Simulation summary

Formula & Space group & Functional & Net moment per formula unit [μB] \\
\hline
CsRb2PuCl5 & Immm & r²SCAN+rVV10 & 5.98 \\
Ba$_{2}$P$_{2}$S$_{6}$ (barium hexathiohypodiphosphate) & P$\bar{1}$ & r²SCAN+rVV10 & 0.00 \\